First-principles data

NiSbO4 (space group #74) / DFT-HSE06 / computed bandgap energy 2.31 eV
PdCuNaF6 (space group #102) / r2SCAN+U / computed bandgap energy 0.51 eV